Calculated properties

hexagonal Ni$_{2}$NbSb (P6$_{3}$/mmc, hexagonal) by r²SCAN -> maximum ρλ over the transport axes 57.9 ×10⁻¹⁶ Ω m²
rhombohedral Pd$_{3}$AuSb$_{6}$Te$_{2}$ (R-3, rhombohedral) by r²SCAN -> maximum ρλ over the transport axes 20.6 ×10⁻¹⁶ Ω m²
tetragonal Zr$_{2}$PdPtCu$_{2}$Al$_{2}$ (P-4m2, tetragonal) by r²SCAN -> maximum ρλ over the transport axes 21.8 ×10⁻¹⁶ Ω m²
YRh2Sb2 (P4/nmm) by r²SCAN -> maximum ρλ over the transport axes 21.4 ×10⁻¹⁶ Ω m², transport spin polarization 9 %